Calculated properties

Formula, Symmetry, Functional, Result
hexagonal ErAgIn, "P-62m, no. 189", SevenNet-l3i5 (machine-learned potential), volume of the unit cell (9 atoms) 216.7 Å³; volume per atom 24.08 Å³
orthorhombic Cs2PtP2, "Cmcm, no. 63", PBE, unit cell volume (20 atoms) 664.8 Å³; volume per atom 33.24 Å³
tetragonal NiScAlS4, "P4122, no. 91", r2SCAN+rVV10, cell volume V (Z = 4) 522.2 Å³
tetragonal CaMgS2, "P4/mmm, no. 123", PBE, volume of the unit cell (4 atoms) 83.45 Å³
orthorhombic Mo2GeSi3, "Amm2, no. 38", PET-MAD-S 1.6 (machine-learned potential), volume of the unit cell 164.4 Å³; number of atoms in the cell 12
Lu4RhCd, F-43m, r2SCAN, conventional cell volume 2324 Å³; number of formula units Z 16
Hf2ZrScSi2Ge2, Pm, SevenNet-l3i5 (machine-learned potential), conventional cell volume 145.7 Å³; number of formula units Z 1; volume per atom 18.22 Å³
B2 LaMg, "Pm-3m, no. 221", r2SCAN+rVV10, unit cell volume (2 atoms) 62.16 Å³; volume per atom 31.08 Å³